Computed values

1. Hf(SO$_4$)$_2$ (hafnium disulfate) in #62: r2SCAN RMS atomic displacement (O, a axis, 298 K) 0.108 Å, rms displacement of O along the b axis at 298 K 0.111 Å, rms displacement of O along c at 298 K 0.116 Å
2. Ca$_2$Si$_5$N$_8$ in #9: r2SCAN RMS atomic displacement (Ca, a axis, 298 K) 0.082 Å, rms displacement of Ca along the b axis at 298 K 0.077 Å, rms displacement of Ca along c at 298 K 0.099 Å, RMS atomic displacement (Si, a axis, 298 K) 0.056 Å, rms displacement of Si along the b axis at 298 K 0.055 Å, rms displacement of Si along c at 298 K 0.054 Å
3. CaPtO$_3$ in #62: r2SCAN RMS atomic displacement (O, a axis, 298 K) 0.081 Å, rms displacement of O along the b axis at 298 K 0.089 Å, rms displacement of O along c at 298 K 0.081 Å
4. La$_4$O$_4$S$_3$ in #38: r2SCAN RMS atomic displacement (La, a axis, 298 K) 0.077 Å, rms displacement of La along the b axis at 298 K 0.070 Å, rms displacement of La along c at 298 K 0.079 Å, RMS atomic displacement (O, a axis, 298 K) 0.083 Å, rms displacement of O along the b axis at 298 K 0.078 Å, rms displacement of O along c at 298 K 0.097 Å
5. Y$_2$CoTiO$_6$ in #14: r2SCAN+U RMS atomic displacement (Y, a axis, 298 K) 0.072 Å, rms displacement of Y along the b axis at 298 K 0.064 Å, rms displacement of Y along c at 298 K 0.074 Å, RMS atomic displacement (Co, a axis, 298 K) 0.066 Å, rms displacement of Co along the b axis at 298 K 0.066 Å, rms displacement of Co along c at 298 K 0.064 Å
6. BaZn$_3$(BO$_3$)$_2$F$_2$ in #147: r2SCAN rms displacement of O along c at 298 K 0.117 Å, O RMS displacement ⊥ c at 298 K 0.074 Å, rms displacement of F along c at 298 K 0.102 Å, F RMS displacement ⊥ c at 298 K 0.124 Å
7. BaSrGeO$_4$ in #19: r2SCAN RMS atomic displacement (Ba, a axis, 298 K) 0.098 Å, rms displacement of Ba along the b axis at 298 K 0.086 Å, rms displacement of Ba along c at 298 K 0.097 Å, RMS atomic displacement (Sr, a axis, 298 K) 0.084 Å, rms displacement of Sr along the b axis at 298 K 0.084 Å, rms displacement of Sr along c at 298 K 0.081 Å
8. juangodoyite Na2Cu(CO3)2 in P21/c: r2SCAN RMS atomic displacement (C, a axis, 298 K) 0.114 Å, rms displacement of C along the b axis at 298 K 0.092 Å, rms displacement of C along c at 298 K 0.100 Å, RMS atomic displacement (O, a axis, 298 K) 0.129 Å, rms displacement of O along the b axis at 298 K 0.109 Å, rms displacement of O along c at 298 K 0.125 Å
9. Sr$_2$ZnBiSb in #36: r2SCAN+rVV10 RMS atomic displacement (Bi, a axis, 298 K) 0.100 Å, rms displacement of Bi along the b axis at 298 K 0.102 Å, rms displacement of Bi along c at 298 K 0.165 Å, RMS atomic displacement (Sb, a axis, 298 K) 0.089 Å, rms displacement of Sb along the b axis at 298 K 0.112 Å, rms displacement of Sb along c at 298 K 0.104 Å
10. ZnV3O7 in P-1: r2SCAN+U RMS atomic displacement (O, a axis, 298 K) 0.092 Å, rms displacement of O along the b axis at 298 K 0.090 Å, rms displacement of O along c at 298 K 0.089 Å
11. LaNiO2 in P4/mmm: r2SCAN+U rms displacement of La along c at 298 K 0.066 Å, La RMS displacement ⊥ c at 298 K 0.081 Å, rms displacement of Ni along c at 298 K 0.101 Å, Ni RMS displacement ⊥ c at 298 K 0.062 Å, rms displacement of O along c at 298 K 0.101 Å, O RMS displacement ⊥ c at 298 K 0.080 Å
12. α-Ti in P63/mmc: r2SCAN rms displacement of Ti along c at 298 K 0.083 Å, Ti RMS displacement ⊥ c at 298 K 0.082 Å
13. Rb$_2$SnSbH in #11: r2SCAN+rVV10 RMS atomic displacement (Sb, a axis, 298 K) 0.153 Å, rms displacement of Sb along the b axis at 298 K 0.138 Å, rms displacement of Sb along c at 298 K 0.171 Å, RMS atomic displacement (H, a axis, 298 K) 0.207 Å, rms displacement of H along the b axis at 298 K 0.209 Å, rms displacement of H along c at 298 K 0.279 Å
14. BaSrCu2Se2F2 in P4mm: r2SCAN rms displacement of Se along c at 298 K 0.121 Å, Se RMS displacement ⊥ c at 298 K 0.108 Å, rms displacement of F along c at 298 K 0.113 Å, F RMS displacement ⊥ c at 298 K 0.105 Å
15. tetragonal CsAuI$_3$ perovskite: r2SCAN+rVV10 rms displacement of Cs along c at 298 K 0.222 Å, Cs RMS displacement ⊥ c at 298 K 0.209 Å, rms displacement of Au along c at 298 K 0.135 Å, Au RMS displacement ⊥ c at 298 K 0.140 Å, rms displacement of I along c at 298 K 0.188 Å, I RMS displacement ⊥ c at 298 K 0.178 Å
16. IrGe$_4$ in #152: r2SCAN rms displacement of Ir along c at 298 K 0.057 Å, Ir RMS displacement ⊥ c at 298 K 0.059 Å, rms displacement of Ge along c at 298 K 0.077 Å, Ge RMS displacement ⊥ c at 298 K 0.080 Å
17. BaLaCrO$_4$ in #107: r2SCAN+U rms displacement of Ba along c at 298 K 0.060 Å, Ba RMS displacement ⊥ c at 298 K 0.071 Å, rms displacement of La along c at 298 K 0.061 Å, La RMS displacement ⊥ c at 298 K 0.081 Å, rms displacement of Cr along c at 298 K 0.065 Å, Cr RMS displacement ⊥ c at 298 K 0.053 Å
18. MgVO(AsO4) in P212121: r2SCAN RMS atomic displacement (Mg, a axis, 298 K) 0.144 Å, rms displacement of Mg along the b axis at 298 K 0.119 Å, rms displacement of Mg along c at 298 K 0.085 Å, RMS atomic displacement (V, a axis, 298 K) 0.070 Å, rms displacement of V along the b axis at 298 K 0.083 Å, rms displacement of V along c at 298 K 0.072 Å
19. BaZrF6 in P21/c: r2SCAN RMS atomic displacement (F, a axis, 298 K) 0.124 Å, rms displacement of F along the b axis at 298 K 0.132 Å, rms displacement of F along c at 298 K 0.122 Å
20. TlNdTe$_2$ in #166: r2SCAN+rVV10 rms displacement of Tl along c at 298 K 0.146 Å, Tl RMS displacement ⊥ c at 298 K 0.153 Å, rms displacement of Nd along c at 298 K 0.115 Å, Nd RMS displacement ⊥ c at 298 K 0.094 Å, rms displacement of Te along c at 298 K 0.107 Å, Te RMS displacement ⊥ c at 298 K 0.102 Å
21. SrMgGe in #62: r2SCAN RMS atomic displacement (Ge, a axis, 298 K) 0.093 Å, rms displacement of Ge along the b axis at 298 K 0.086 Å, rms displacement of Ge along c at 298 K 0.101 Å
22. CaMg6ZnO8 in P4/mmm: r2SCAN rms displacement of O along c at 298 K 0.069 Å, O RMS displacement ⊥ c at 298 K 0.071 Å
23. hexagonal Ba₃NdRu₂O₉ in P6₃/m: r2SCAN rms displacement of O along c at 298 K 0.108 Å, O RMS displacement ⊥ c at 298 K 0.107 Å
24. DyAsSe in Pnma: r2SCAN RMS atomic displacement (Dy, a axis, 298 K) 0.083 Å, rms displacement of Dy along the b axis at 298 K 0.071 Å, rms displacement of Dy along c at 298 K 0.072 Å, RMS atomic displacement (As, a axis, 298 K) 0.084 Å, rms displacement of As along the b axis at 298 K 0.083 Å, rms displacement of As along c at 298 K 0.081 Å
25. In$_2$Se$_3$ (indium sesquiselenide) in #44: r2SCAN+rVV10 RMS atomic displacement (In, a axis, 298 K) 0.125 Å, rms displacement of In along the b axis at 298 K 0.127 Å, rms displacement of In along c at 298 K 0.132 Å, RMS atomic displacement (Se, a axis, 298 K) 0.153 Å, rms displacement of Se along the b axis at 298 K 0.126 Å, rms displacement of Se along c at 298 K 0.122 Å
26. Tm$_2$Ni$_2$Al in #71: r2SCAN RMS atomic displacement (Al, a axis, 298 K) 0.076 Å, rms displacement of Al along the b axis at 298 K 0.078 Å, rms displacement of Al along c at 298 K 0.093 Å
27. orthorhombic MnCoSi in #62: r2SCAN RMS atomic displacement (Mn, a axis, 298 K) 0.072 Å, rms displacement of Mn along the b axis at 298 K 0.073 Å, rms displacement of Mn along c at 298 K 0.072 Å, RMS atomic displacement (Co, a axis, 298 K) 0.066 Å, rms displacement of Co along the b axis at 298 K 0.060 Å, rms displacement of Co along c at 298 K 0.060 Å
28. MoSi2-type Ti$_2$Zn: r2SCAN rms displacement of Ti along c at 298 K 0.083 Å, Ti RMS displacement ⊥ c at 298 K 0.080 Å, rms displacement of Zn along c at 298 K 0.097 Å, Zn RMS displacement ⊥ c at 298 K 0.097 Å
29. huntite-type dysprosium aluminoborate: r2SCAN rms displacement of O along c at 298 K 0.079 Å, O RMS displacement ⊥ c at 298 K 0.068 Å
30. Ca$_2$GaAlO$_5$ in #46: r2SCAN RMS atomic displacement (Al, a axis, 298 K) 0.095 Å, rms displacement of Al along the b axis at 298 K 0.057 Å, rms displacement of Al along c at 298 K 0.057 Å, RMS atomic displacement (O, a axis, 298 K) 0.076 Å, rms displacement of O along the b axis at 298 K 0.077 Å, rms displacement of O along c at 298 K 0.083 Å
31. Cu2MgCr4S8 in R-3m: r2SCAN rms displacement of Cu along c at 298 K 0.076 Å, Cu RMS displacement ⊥ c at 298 K 0.137 Å, rms displacement of Mg along c at 298 K 0.073 Å, Mg RMS displacement ⊥ c at 298 K 0.108 Å, rms displacement of Cr along c at 298 K 0.071 Å, Cr RMS displacement ⊥ c at 298 K 0.071 Å
32. Zn$_2$Sn$_2$AsP$_3$ in #5: r2SCAN RMS atomic displacement (As, a axis, 298 K) 0.090 Å, rms displacement of As along the b axis at 298 K 0.089 Å, rms displacement of As along c at 298 K 0.091 Å, RMS atomic displacement (P, a axis, 298 K) 0.089 Å, rms displacement of P along the b axis at 298 K 0.090 Å, rms displacement of P along c at 298 K 0.089 Å